DFT results

- Rb4Ca3CdCl12 [No. 229]: DFT (LDA) (remark: doubtful: the cell and its end members may not have kept one structure) energy of mixing from RbCaCl3 and RbCdCl3 in the Pm-3m structure 1.133 meV/atom